Calculated properties

* Mn₂AlOsO₆ (P2₁/c): r²SCAN+U unit-cell volume 199.6 Å³, number of atoms in the cell 20
* RbCaGaF₆ (Imma): r²SCAN unit-cell volume (36 atoms) 556.9 Å³, volume per atom 15.47 Å³